Formula; Space group; Functional; C11 [GPa]; C12 [GPa]; C13 [GPa]; C22 [GPa]; C23 [GPa]; C33 [GPa]
triclinic Sr3RuO6; P1, triclinic; r²SCAN; 161; 73.8; 68.1; 169; 68.8; 173